| Compound | Symmetry | Functional | EFG Vzz (V) [×10²¹ V/m²] | V quadrupolar coupling magnitude [MHz] | Highest-frequency V NQR line [MHz] |
|---|---|---|---|---|---|
| AuPd4V | Pmmm, #47 | r2SCAN | 3.39 | 4.26 | 0.914 |